Calculated properties

crystal & symmetry & functional & spin polarization at EF [%] \\
\hline
Pd6PtAg & No. 225 & r2SCAN meta-GGA & -14 \\
V6CrCo & Cmmm & r2SCAN meta-GGA & 4 \\